Calculated properties

Formula & Symmetry & System & Functional & Remark & Result \\
\hline
In2Au2Ac & I4/mmm, tetragonal & - & r2SCAN & - & volume 25.0 Å³ per atom \\
Mo2OF8 & C2/m & - & r²SCAN+U+rVV10 & - & electron mass (at 7° from c) 0.84 m_e; electron mass (at 7° from the normal to the bc plane) 7.1 m_e \\
LiBiHfS4 & Imma & - & r2SCAN & - & gap slope with pressure -73.0 meV/GPa; computed gap slope with log volume 3.46 eV; computed least direct gap slope with log volume 3.30 eV; hydrostatic bulk modulus 47.3 GPa \\
Ba2MgB2S6 & C2/m & electrons & HSE06 + SOC & - & highest power factor over relaxation time (300 K) 7.7 ×10¹⁰ W/(m K² s); highest power factor over relaxation time (600 K) 17 ×10¹⁰ W/(m K² s); highest power factor over relaxation time (900 K) 27 ×10¹⁰ W/(m K² s) \\
kesterite SnZnCu2Se4 & I-4, tetragonal & Sn on the Zn site (Sn_Zn), in the growth that favours it most & r²SCAN with HSE06 band edges & further charges may be stable & formation energy with Fermi level at valence band top (charge +2) 0.04 eV; formation energy with Fermi level at valence band top (charge +1) 0.56 eV \\
PrB2O4Cl & P-1, triclinic & - & r2SCAN & - & strongest infrared line 1394 cm-1; strongest infrared line's intensity 2233 km/mol; total infrared intensity 7105 km/mol; highest polar longitudinal frequency 1574 cm-1 \\
Al2CoMn & P4/mmm, tetragonal & - & r2SCAN & - & log moment slope with log volume 1.63; hydrostatic bulk modulus 128 GPa \\
PtNiO2 & R-3m, rhombohedral & (01-12) slab & PET-MAD & - & adsorption energy of whole H2O by a learned potential, which relaxed the structures -0.47 eV \\
Ir5Mg3B2 & P4/mbm, tetragonal & - & r2SCAN & - & colour CIELAB (L*) 71; colour CIELAB (a*) 10; colour CIELAB (b*) -1; colour CIELAB (C*) 10 \\
coesite (SiO2) & - & substitutional F on the O site (F_O), site 8f at 0.21 0.46 0.98 & r²SCAN with HSE06 band edges & - & emission width at 300 K (hole capture at charge 0) 1.04 eV \\
GaPd2La5 & Fmmm, orthorhombic & neutral vacant Ga site (Va_Ga), 32-atom cell, from the pure elements & r2SCAN & - & defect formation energy 2.22 eV \\
ZnCd2Mg3Te6 & P-4m2, tetragonal & +1.5% uniaxial strain along [001] & PBEsol & - & energy relative to the unstrained cell 0.546 meV/atom; uniaxial stress, positive in tension 0.389 GPa \\